DFT results

Ta4C2SbP (P-6m2)
functional: DFT-r2SCAN
unscreened Drude ħω_p: 4.76 eV
smallest eigenvalue of the unscreened plasma frequency tensor: 4.63 eV
energy of the lowest plasmon mode: 21.51 eV
fraction of incident sunlight absorbed by an opaque specimen: 42 %
VLT (10 nm film): 20 %
bandwidth of hyperbolic dispersion: 0.00 eV

Tl2MnF5·H2O (Cmcm)
functional: r²SCAN+U+rVV10
B_0: 35 GPa

CsTaN2 (I-42d)
functional: DFT-r2SCAN
Cs 5p electron count per atom (filled states): 5.9
occupied Cs 5p band center relative to the valence band maximum: -8.69 eV
Ta 5d electron count per atom (filled states): 2.8
occupied Ta 5d band center relative to the valence band maximum: -3.12 eV
N 2p electron count per atom (filled states): 4.2
occupied N 2p band center relative to the valence band maximum: -2.28 eV

KCd4P3 (R-3m)
functional: DFT-r2SCAN
average Bader volume of K: 21.3 Å³
average Bader volume of Cd: 21.7 Å³
average Bader volume of P: 29.3 Å³

Cs3Li2NpBr9 (P-3m1)
functional: r²SCAN+rVV10
total magnetic moment per atom: 0.00 μ_B/atom

delafossite AgScO2 (R-3m), C on O's site
functional: r²SCAN with HSE06 band edges
E_c − ε(4+/3+): 2.49 eV
ε(0/-) − E_v: 2.32 eV
E_c − ε(0/-): 1.19 eV
ε(-/2-) − E_v: 2.77 eV
E_c − ε(-/2-): 0.75 eV

Tl3Ce2PaS6 (C2/m)
functional: r²SCAN+rVV10
electronic density of states N(E_F) with SO coupling: 0.67 per eV per atom

delafossite CoPdO2 (R-3m), Co(2p3/2) photoemission peak
functional: r²SCAN+U
binding energy relative to the Fermi level: 781.34 eV

SrAl4O7 (Pmn21), CB electrons
functional: HSE06 + spin-orbit coupling
Seebeck coefficient at 900 K and a carrier concentration of 1e+18 cm⁻³: -528 μV K⁻¹
Seebeck coefficient at 900 K and a carrier concentration of 1e+19 cm⁻³: -331 μV K⁻¹
Seebeck coefficient at 900 K and a carrier concentration of 1e+20 cm⁻³: -151 μV K⁻¹

LaSnS (P4/nmm)
functional: r²SCAN+rVV10
EFG V_zz (S): -2.48 ×10²¹ V/m²
(V_xx − V_yy)/V_zz at the S site: 0.00
S NQCC (absolute value): 4.16 MHz
S NQR frequency ν_NQR (highest line): 2.08 MHz

apatite-type Ba2La3Si3O12F, hole carriers
functional: r²SCAN + spin-orbit coupling
remark: The holes are so heavy that they may hop rather than move in bands, which the calculation assumes
peak relaxation-time-normalized power factor at 900 K: 9.0 ×10¹⁰ W/(m K² s)

Eu2(C4O4)2(C2O4)·4H2O (P21/c)
functional: r²SCAN+rVV10
energy separation between the spin-up and spin-down valence band maxima: 0.08 eV
E_CBM(opposite spin) − E_CBM: 3.16 eV

Cd3TeO6 (R-3), (21-34) surface
functional: DFT-r2SCAN
specific surface energy: 1.05 J/m2

YMn3(BO3)4 (R3)
functional: r²SCAN+U
first-neighbor distance r(B–O): 1.35 angstrom
first-neighbor distance r(Mn–O): 1.91 angstrom
first-neighbor distance r(Y–O): 2.29 angstrom

HfZn2Ge (P4/mmm)
functional: DFT-r2SCAN
first-neighbor distance r(Hf–Ge): 2.78 angstrom
closest Zn–Zn contact distance: 2.78 angstrom

Cd4SnTe5 (Immm), lattice fixed to that of Pb4SnTe5
functional: DFT-PBEsol
lowest ω_opt(Γ) (< 0 if imaginary): -48.52 cm⁻¹

ScHfCu (C2/m)
functional: DFT-r2SCAN
electronic density of states N(E_F) with SO coupling: 0.75 per eV per atom
atomisation energy per atom including spin-orbit effects: 4.75 eV per atom

Al4P3Sb (I-42m)
functional: DFT-PBEsol
calculated band gap: 0.98 eV

TaCo (Pnma)
functional: DFT-PBEsol
density of electronic states g(E) within roughly 0.2 eV on either side of the Fermi level: 0.658 states/eV per atom

Ag3CuCo2Sn2 (R-3m), neutral Co monovacancy (V_{Co}), 32-atom supercell
functional: HISS
density of electronic states g(E) within roughly 0.4 eV on either side of the Fermi level: 0.214 states/eV per atom
spin polarisation in the vicinity of the Fermi level: -8.47 %
max. atomic spin moment m_s: 1.919 Bohr magnetons

Fm-3m Ag(110) on I222 Ag2BaSnSe4(010), fit 3
functional: r²SCAN+rVV10
shortest film–substrate distance: 2.58 angstrom
interface dipole barrier: -0.829 eV

HfTiAu4 (P4/mmm)
functional: DFT-r2SCAN
worst-axis resistivity scaling figure of merit ρ_0 × λ: 93.3 ×10⁻¹⁶ Ω m²
spin polarisation of the current: -11 %

SrRhIn2Al2 (Pmma)
functional: DFT-r2SCAN
average Bader volume of Sr: 19.5 Å³
average Bader volume of Rh: 30.5 Å³
average Bader volume of In: 27.5 Å³
average Bader volume of Al: 12.2 Å³

SnGe3Si12 (Cm), neutral Si vacancy (site 3 of 12), 48-atom cell
functional: HISS
remark: doubtful: the moment doesn't fit the electron count, so bands are partly filled on this k-mesh
calculated energy gap between occupied and unoccupied states: 0.000 eV
total spin moment per cell: 1 Bohr magnetons
max. atomic spin moment m_s: 0.185 Bohr magnetons